DFT results

We ran DFT (r2SCAN) on Ca3 Cu2 In9 (Immm) and found that its convex hull distance ΔE$_{hull}$ is 71 meV atom⁻¹, its cohesive energy E$_c$ is 2.88 eV per atom, its Fermi-level density of states is 0.30 per eV per atom, its γ$_{band}$ is 9.9 mJ/(mol K²) and its mass density is 6.34 g cm⁻³. When Pt5AlP (P4/mmm) is calculated with DFT (r2SCAN), the convex hull distance ΔE$_{hull}$ is 0.0 meV atom⁻¹, the cohesive energy E$_c$ is 5.72 eV per atom, the Fermi-level density of states is 0.12 per eV per atom, the γ$_{band}$ is 2.03 mJ/(mol K²), the mass density is 16.4 g cm⁻³ and the formation enthalpy with spin-orbit coupling is -0.620 eV per atom. We ran DFT (r2SCAN) on NiPt4Ga (Cmmm) and found that its convex hull distance ΔE$_{hull}$ is 1 meV atom⁻¹, its cohesive energy E$_c$ is 5.40 eV per atom, its Fermi-level density of states is 0.57 per eV per atom, its γ$_{band}$ is 8.04 mJ/(mol K²), its mass density is 17.63 g cm⁻³ and its formation enthalpy with spin-orbit coupling is -0.336 eV per atom. When La4Rh (Pm) is calculated with DFT (r2SCAN), the convex hull distance ΔE$_{hull}$ is 21 meV atom⁻¹, the cohesive energy E$_c$ is 4.59 eV per atom, the Fermi-level density of states is 1.09 per eV per atom, the γ$_{band}$ is 12.90 mJ/(mol K²) and the mass density is 6.56 g cm⁻³. When Fe2RhIr3 (Cmcm) is calculated with DFT (r2SCAN), the convex hull distance ΔE$_{hull}$ is 38 meV atom⁻¹, the cohesive energy E$_c$ is 6.14 eV per atom, the Fermi-level density of states is 0.59 per eV per atom, the γ$_{band}$ is 8.40 mJ/(mol K²), the mass density is 16.13 g cm⁻³ and the formation enthalpy with spin-orbit coupling is -0.124 eV per atom. When Au2 Sr3 Zn3 (Cmcm) is calculated with DFT (r2SCAN), the convex hull distance ΔE$_{hull}$ is 22 meV atom⁻¹, the cohesive energy E$_c$ is 2.60 eV per atom, the Fermi-level density of states is 0.62 per eV per atom, the γ$_{band}$ is 11.76 mJ/(mol K²), the mass density is 6.63 g cm⁻³ and the formation enthalpy with spin-orbit coupling is -0.524 eV per atom. When FeIr3 (P4/mmm) is calculated with DFT (r2SCAN), the convex hull distance ΔE$_{hull}$ is 51 meV atom⁻¹, the cohesive energy E$_c$ is 6.57 eV per atom, the Fermi-level density of states is 0.73 per eV per atom, the γ$_{band}$ is 6.84 mJ/(mol K²), the mass density is 19.14 g cm⁻³ and the formation enthalpy with spin-orbit coupling is -0.066 eV per atom. In the lab, FeIr3 (chengdeite, Pm-3m) shows a density of 19.3 g/cm³ (X-ray density). We ran DFT (r2SCAN) on Hf2CrPd (P4/mmm) and found that its convex hull distance ΔE$_{hull}$ is 97 meV atom⁻¹, its cohesive energy E$_c$ is 5.37 eV per atom, its Fermi-level density of states is 0.67 per eV per atom, its γ$_{band}$ is 6.28 mJ/(mol K²), its mass density is 12.32 g cm⁻³ and its formation enthalpy with spin-orbit coupling is -0.294 eV per atom. When Ba1 S16 Ta12 (Cm) is calculated with DFT (r2SCAN), the convex hull distance ΔE$_{hull}$ is 29 meV atom⁻¹, the cohesive energy E$_c$ is 6.22 eV per atom, the Fermi-level density of states is 0.09 per eV per atom, the γ$_{band}$ is 6.4 mJ/(mol K²), the mass density is 8.65 g cm⁻³ and the formation enthalpy with spin-orbit coupling is -1.221 eV per atom. When Mn1 Pd1 Pt2 (I4/mmm) is calculated with DFT (r2SCAN), the convex hull distance ΔE$_{hull}$ is 33 meV atom⁻¹, the cohesive energy E$_c$ is 5.11 eV per atom, the Fermi-level density of states is 1.10 per eV per atom, the γ$_{band}$ is 10.36 mJ/(mol K²), the mass density is 15.31 g cm⁻³ and the formation enthalpy with spin-orbit coupling is -0.422 eV per atom. We ran DFT (r2SCAN) on Ca1 In1 Sr1 Zn1 (F-43m) and found that its convex hull distance ΔE$_{hull}$ is 57 meV atom⁻¹, its cohesive energy E$_c$ is 2.31 eV per atom, its Fermi-level density of states is 0.58 per eV per atom, its γ$_{band}$ is 5.48 mJ/(mol K²) and its mass density is 4.39 g cm⁻³. We ran DFT (r2SCAN) on Ge1 La1 Pd1 (I4$_1$md) and found that its convex hull distance ΔE$_{hull}$ is 7 meV atom⁻¹, its cohesive energy E$_c$ is 4.98 eV per atom, its Fermi-level density of states is 0.55 per eV per atom, its γ$_{band}$ is 3.90 mJ/(mol K²) and its mass density is 7.60 g cm⁻³. We ran DFT (r2SCAN) on Nb1 Pt6 Sc1 (P4/mmm) and found that its convex hull distance ΔE$_{hull}$ is 1 meV atom⁻¹, its cohesive energy E$_c$ is 6.49 eV per atom, its Fermi-level density of states is 0.16 per eV per atom, its γ$_{band}$ is 3.12 mJ/(mol K²), its mass density is 17.26 g cm⁻³ and its formation enthalpy with spin-orbit coupling is -0.896 eV per atom. When Pd2 Pt1 Sn3 Y3 (P-62m) is calculated with DFT (r2SCAN), the convex hull distance ΔE$_{hull}$ is 13 meV atom⁻¹, the cohesive energy E$_c$ is 5.04 eV per atom, the Fermi-level density of states is 0.33 per eV per atom, the γ$_{band}$ is 6.93 mJ/(mol K²), the mass density is 8.76 g cm⁻³ and the formation enthalpy with spin-orbit coupling is -1.036 eV per atom. When Ba2V5O9 (P4/mmm) is calculated with r2SCAN+U, the convex hull distance ΔE$_{hull}$ is 106 meV atom⁻¹, the Fermi-level density of states is 0.10 per eV per atom, the γ$_{band}$ is 3.7 mJ/(mol K²) and the mass density is 5.88 g cm⁻³. We ran DFT (r2SCAN) on Cu1 Zr3 (P4/mmm) and found that its convex hull distance ΔE$_{hull}$ is 25 meV atom⁻¹, its cohesive energy E$_c$ is 5.31 eV per atom, its Fermi-level density of states is 0.69 per eV per atom, its γ$_{band}$ is 6.56 mJ/(mol K²) and its mass density is 6.91 g cm⁻³.